DFT results

At the r2SCAN meta-GGA level, the (10-10) face of PrPdZn intermetallic [P-62m] (top layer Pd, then Pr and, on the other side, top layer Zn, then PrPdZn) shows an average surface energy of 1.14 J m⁻² and an average of the principal surface stresses (mean of both faces, tension positive) of 0.2 N/m. According to r2SCAN+rVV10, magnesium bromide chloride [P21/m] has a ΔE_f of -2.0 eV per atom. According to HSE06 with spin–orbit coupling, hole transport in mercury zinc sulfide (HgZn2S3) [Fdd2] has a Seebeck coefficient (1e+18 cm⁻³ doping, 600 K) of 665 uV/K, a Seebeck coefficient (1e+19 cm⁻³ doping, 600 K) of 468 uV/K, a Seebeck coefficient (1e+20 cm⁻³ doping, 600 K) of 275 uV/K and a Seebeck coefficient (1e+21 cm⁻³ doping, 600 K) of 110 uV/K. According to r2SCAN meta-GGA, IrAl5 intermetallic [I4/mcm] has an average volume per atom of 17 Å³ per atom. At the r2SCAN with HSE06 band edges level, H at an interstitial site in Li4InAsO6 [C2] (at the defect's most favorable μ limit) shows a formation energy (E_F = E_g/2) of 0.72 eV. At the r2SCAN meta-GGA level, Ni5GaAs2 [Immm] shows a 3d-projected local density of states at the Fermi level per eV per nickel atom of 0.78, a 4s-projected local density of states at the Fermi level per eV per gallium atom of 0.080, a 4p-projected local density of states at the Fermi level per eV per gallium atom of 0.23, a 4s-projected local density of states at the Fermi level per eV per arsenic atom of 0.063 and a 4p-projected local density of states at the Fermi level per eV per arsenic atom of 0.43. According to HSE06 hybrid DFT, lanthanum platinum antimonide (LaPtSb) [Cmcm] has a calculated energy gap of 0.0 eV. At the r2SCAN meta-GGA level, an YB2/SiGe (100) Schottky contact shows an interfacial energy of 0.75 J m⁻². At the HSE06 hybrid DFT level, Al2SiSe [I-42d] (temperature: 300) shows a lattice thermal conductivity along the c axis at 300 K (BTE, HSE06) of 17.15 W/(m·K). According to r2SCAN meta-GGA, actinium magnesium silver phosphide (AcMgAgP2) [P3m1] has a bandgap pressure coefficient α_P of -30.0 meV/GPa, a calculated volume deformation potential of the band gap a_V of 2.15 eV and a hydrostatic bulk modulus of 71.8 GPa. According to r2SCAN+rVV10, C26H32N4O8Zn [P-1] has a single-crystal elastic constant C45 of -2.2 GPa, a single-crystal elastic constant C46 of 5.2 GPa and a single-crystal elastic constant C56 of -2.6 GPa. At the r2SCAN meta-GGA level, HfMnRu2 intermetallic [P4/mmm] (in the NbMnRu2 lattice) shows a lowest q = 0 optical phonon frequency ν_opt (minus sign if imaginary) of 131.9 cm^-1. At the HSE06 hybrid DFT level, C5H13N3O3 [P-1] shows a calculated energy gap of 5.7 eV. At the DFT (PBEsol) level, the (0001) face of Fe2Co2Al intermetallic [R-3m] (slab thickness = 12.3 Å) shows a calculated energy gap of 0.0 eV. At the r2SCAN meta-GGA level, scandium platinum silicide (Sc3PtSi3) [Pnma] shows an average Bader volume of Sc of 11.4 Å^3, an average Bader volume of Pt of 25.8 Å^3 and an average Bader volume of Si of 20.1 Å^3. At the r2SCAN meta-GGA level, Y5PtGa2 intermetallic [Pbam] shows a main component V_zz of the EFG tensor at Ga of 6.73 ×10²¹ V/m², a quadrupole asymmetry parameter for gallium of 0.04, an abs(C_Q) for Ga of 27.8 MHz and a highest nuclear quadrupole resonance frequency of gallium of 13.9 MHz.